| Formula | Space group | System | measured | Functional | Calculated electronic band gap [eV] |
|---|---|---|---|---|---|
| Ta₂O₃F₄ | Cmcm, #63 | - | - | HSE06 | 4.7 |
| BaHgO2 | R-3m | -0.5% biaxial strain in the (0001) plane | - | GW (G0W0 from PBE) | 4.2 |
| Sr(SCN)₂ | P-4m2, #115 | - | - | DD-r2SCANH with spin-orbit coupling | 6.0 |
| Cs7Ba2Ni | C2/m | no spin | - | r2SCAN | 0.0 |
| ordered Mg₀.₅Zn₀.₅Se | - | (11-20) slab, ca. 8 Å thick, outermost selenium exchanged for tellurium | - | revPBE | 2.5 |
| Ba₅Te₄I₆ | P4/n, #85 | - | - | HSE06 | 1.0 |
| Ba₃ICl₅ | - | free-standing 2D crystal, using the Pb₃ICl₅ cell parameters | - | HSE06@PBE | 5.3 |
| KSbBr4 | P2/c | - | - | HSE06 | 3.5 |
| RbBiO₃ | Cmcm, #63 | - | - | HSE06 | 2.0 |
| RbBiF6 | R-3 | - | - | HSE06 | 5.9 |
| CrVSCl₃ | C2/c, #15 | - | - | r2SCAN+U+rVV10 | 0.4 |
| In₂AlN₃ | P-3m1, #164 | -1.2% [0001] uniaxial strain | - | revPBE | 1.3 |
| CaLa₄Si₃O₁₃ | P6₃, #173 | - | - | DD-r2SCANH with spin-orbit coupling | 7.9 |
| CdTe | - | -2% (001) biaxial strain | unstrained CdTe (sphalerite, F-43m): band gap = 1.5 eV (at Γ) | PBEsol | 0.6 |
| Zr₂Ag | I4/mmm, #139 | pressure: 1.5 GPa | - | LDA | 0.0 |
| AgVO3 | Pmc21 | - | - | r2SCAN | 2.2 |